Crystal, Symmetry, System, Theory, Remark, Surface formation energy [J/m^2]
orthorhombic Ba3Zn2B3O9F(001) surface, Pnma, -, DFT (r2SCAN), -, 0.7
trigonal Sc2O2S (scandium oxysulfide), P-3m1, (0001) face, DFT (r2SCAN), -, 1.0
NbPt6Ni2, C2/m, "(001) surface, 11.5 Å film", WC, doubtful: it includes the strain energy of another functional's geometry, 2.4
alpha-rhombohedral boron(0001) surface, -, "top layer B, then B and B", DFT (r2SCAN), -, 3.6